Crystal & Symmetry & Functional & Volume [Å³/atom] \\
\hline
Zr$_{2}$CrZn & P4/mmm & PET-OMat-S (machine-learned potential) & 18.0 \\